Simulation summary

According to r²SCAN with HSE06 band edges, C on O's site in β-Mg2P2O7 (space group C2/m) (site 2c at 0 0 0.5, in the growth that favours it most) has a formation energy E_f of the defect with charge +1 for a Fermi level at the top of the valence band of 1.92 eV, a formation energy E_f of the defect with charge 0 for a Fermi level at the top of the valence band of 4.47 eV, a formation energy E_f of the defect with charge -1 for a Fermi level at the top of the valence band of 7.32 eV and a formation energy E_f of the defect with charge -2 for a Fermi level at the top of the valence band of 11.79 eV.
At the r2SCAN level, Sr3RhTiO7 (space group I4mm) shows a site-projected magnetic moment of Rh of 0.58 Bohr magnetons.
At the r²SCAN+rVV10 level, C18H11F5 (space group No. 2) shows a formation energy relative to the convex hull of 292 meV/atom, a cohesive energy (E_coh) of 5.23 eV atom⁻¹ and a ρ_calc of 1.60 g cm⁻³.
According to r2SCAN, Zr2SnP (space group No. 160) has a B_0 of 111 GPa.